ordered K1.5Na0.5SeO3 (P-3m1, no. 164) by DFT (r2SCAN) → mh* (ab plane) 14 m0, effective mass of holes in the c direction 7.8 m0